Calculations on Cs$_2$NaLi$_3$F$_6$ [No. 5] with RPA@r²SCAN (remark: doubtful: the cell and its end members may not have kept one structure) yield an enthalpy of mixing ΔH$_{mix}$ from the Immm end members CsNa$_2$F$_3$ and CsLi$_2$F$_3$ of 9.746 meV/atom.